Simulation summary

With rigid-ion Morse (force field), we obtain for B1 ZnO a unit cell volume of 72.43 Å³ and a number of formula units Z of 4.
Calculations on TaNbMo12 (R-3) with DFT-PBEsol yield a volume of the conventional unit cell (hexagonal axes) of 655.3 Å³, a number of formula units Z of 3 and a volume per atom of 15.60 Å³.
Calculations on Nb6CoGa (Pm-3) with DFT-r2SCAN yield a cell volume (8 atoms) of 133.9 Å³.
With DFT-r2SCAN, we obtain for Th2Zn3Sb3N2 (Imm2) a unit-cell volume (20 atoms) of 454.8 Å³.
Calculations on TaNiSi (F-43m) with DFT-PBEsol yield a unit cell volume of 176.5 Å³, a number of atoms in the cell of 12 and a volume per atom of 14.71 Å³.
Calculations on Ti2Te5Se (Pm) with rev-vdW-DF2 yield a unit cell volume of 205.8 Å³, a number of formula units Z of 1 and a volume per atom of 25.72 Å³.
With DFT-HSE06, we obtain for V2WIn (P4/mmm) a unit cell volume (4 atoms) of 63.03 Å³ and a volume per atom of 15.76 Å³.
Calculations on PtCu2 (P-3m1) with SevenNet-l3i5 (machine-learned potential) yield a unit cell volume of 40.27 Å³ and a number of formula units Z of 1.
With DFT-PBE, we obtain for Ta2NbTe6 (Cm) a volume of the unit cell of 493.1 Å³ and a number of atoms in the cell of 18.
With DFT-PBEsol, we obtain for BaPbHf2O6 (Pmm2) (remark: doubtful) a unit cell volume (Z = 1) of 142.0 Å³ and a volume per atom of 14.20 Å³.
With DFT-PBEsol, we obtain for Sc2PtRh7In6 (Pm) a volume of the conventional unit cell of 260.7 Å³ and a number of atoms in the cell of 16.
Calculations on RbIO3 (R3m) with DFT-HSE06 yield a cell volume (hexagonal axes, 15 atoms) of 289.5 Å³.
With DFT-PBEsol, we obtain for BAlP2 (P3m1) a unit-cell volume (Z = 1) of 63.09 Å³ and a volume per atom of 15.77 Å³.
With PET-MAD-S 1.6 (machine-learned potential), we obtain for HgIn2Te4 (I-4) a conventional cell volume of 506.4 Å³, a number of atoms in the cell of 14 and a volume per atom of 36.17 Å³.
With r²SCAN+rVV10, we obtain for Sn7TeI12 (R-3) a volume of the unit cell (hexagonal axes, Z = 3) of 2437 Å³.
With PET-MAD-S 1.6 (machine-learned potential), we obtain for Ga4P3As (P-43m) a volume of the unit cell of 166.8 Å³ and a number of formula units Z of 1.
Calculations on Co6PdGe4 (P3m1) with SevenNet-0 (machine-learned potential) yield a volume of the conventional unit cell (11 atoms) of 147.5 Å³.
With DFT (LDA), we obtain for LaScO3 (R-3c) a conventional cell volume (hexagonal axes, 30 atoms) of 382.1 Å³.
With SevenNet-0 (machine-learned potential), we obtain for PbCdS2 (I4/mcm) a cell volume V of 375.2 Å³ and a number of formula units Z of 4.
Calculations on PdP2O6 (Pmna) with MACE-MPA-0 (machine-learned potential) yield a unit cell volume (18 atoms) of 276.2 Å³.
Calculations on CuCdAlTe3 (Cm) with DFT (LDA) yield a volume of the unit cell of 340.8 Å³, a number of atoms in the cell of 12 and a volume per atom of 28.40 Å³.
With r²SCAN+SOC, we obtain for Au2GeSe3 (Imm2) a volume of the conventional unit cell (12 atoms) of 302.0 Å³.
With DFT-PBE, we obtain for Cs4Pd2Sn9 (P4) a cell volume (Z = 1) of 617.4 Å³ and a volume per atom of 41.16 Å³.
With SevenNet-l3i5 (machine-learned potential), we obtain for Hf2ZrNbO8 (C2/m) a cell volume (Z = 2) of 306.7 Å³.
With HSE06+D3, we obtain for SnSiAs2S2 (P1) a cell volume of 156.6 Å³ and a number of formula units Z of 1.
With PET-OMAD-S (machine-learned potential), we obtain for Ti2CuGa (P4/mmm) a volume of the conventional unit cell (4 atoms) of 57.77 Å³ and a volume per atom of 14.44 Å³.
With DFT-PBEsol, we obtain for CoAl5 (P4/mmm) a conventional cell volume of 87.44 Å³ and a number of atoms in the cell of 6.
Calculations on CuW3 (Fm-3m) with LAK yield a cell volume of 245.7 Å³, a number of formula units Z of 4 and a volume per atom of 15.36 Å³.
Calculations on Ba2CaMoO6 (I4/m) with PET-MAD-S 1.6 (machine-learned potential) yield a unit cell volume (20 atoms) of 294.7 Å³.
With PET-OMAD-S (machine-learned potential), we obtain for TiNb (P4/mmm) (remark: doubtful: it relaxed to a cell whose proportions differ from the given one's by over 8%) a volume of the unit cell (Z = 1) of 33.59 Å³.
With DFT-r2SCAN, we obtain for KN3 (C2/m) a unit cell volume (8 atoms) of 162.6 Å³ and a volume per atom of 20.33 Å³.
Calculations on Ca3S2Se (P-3m1) with DFT-PBEsol yield a cell volume of 139.6 Å³ and a number of atoms in the cell of 6.